Calculated properties

r2SCAN+rVV10 predicts that AgCsTe (P-1, #2) has a volume of the conventional unit cell of 693.4 Å³, a number of atoms in the cell of 18 and a volume per atom of 38.52 Å³.